1. tetragonal Mn2Ni9Al in P4/mmm, No. 123: DFT (r2SCAN) product of resistivity and electron mean free path along the least favourable axis 12.7 ×10⁻¹⁶ Ω m², transport spin polarization 56 %
2. rhombohedral W2Mo5 in R-3m, No. 166: DFT (r2SCAN) product of resistivity and electron mean free path along the least favourable axis 7.88 ×10⁻¹⁶ Ω m²
3. tetragonal Mg2Si in P4/nmm, No. 129: DFT (r2SCAN) product of resistivity and electron mean free path along the least favourable axis 36.1 ×10⁻¹⁶ Ω m²
4. orthorhombic Ca2RhB10 in Pbam, No. 55: DFT (r2SCAN) product of resistivity and electron mean free path along the least favourable axis 51.2 ×10⁻¹⁶ Ω m²
5. monoclinic V3Al2 in C2/c, No. 15: DFT (r2SCAN) product of resistivity and electron mean free path along the least favourable axis 20.7 ×10⁻¹⁶ Ω m²
6. orthorhombic WMn2B in Cmcm, No. 63: DFT (r2SCAN) product of resistivity and electron mean free path along the least favourable axis 30.0 ×10⁻¹⁶ Ω m²
7. orthorhombic Ca6Au5In in Cmmm, No. 65: DFT (r2SCAN) product of resistivity and electron mean free path along the least favourable axis 16.1 ×10⁻¹⁶ Ω m²
8. CaIrIn2Al2 in Pmma: DFT (r2SCAN) product of resistivity and electron mean free path along the least favourable axis 44.7 ×10⁻¹⁶ Ω m²
9. tetragonal Ta3Nb2Pt in P4/mmm, No. 123: DFT (r2SCAN) product of resistivity and electron mean free path along the least favourable axis 15.2 ×10⁻¹⁶ Ω m²
10. tetragonal DyPt2Ge2 in I4/mmm, No. 139: DFT (r2SCAN) product of resistivity and electron mean free path along the least favourable axis 13.4 ×10⁻¹⁶ Ω m²
11. orthorhombic Ti3WMo2B4 in Amm2, No. 38: DFT (r2SCAN) product of resistivity and electron mean free path along the least favourable axis 23.7 ×10⁻¹⁶ Ω m²
12. tetragonal Ca4AgSn3 in P4/mmm, No. 123: DFT (r2SCAN) product of resistivity and electron mean free path along the least favourable axis 22.5 ×10⁻¹⁶ Ω m²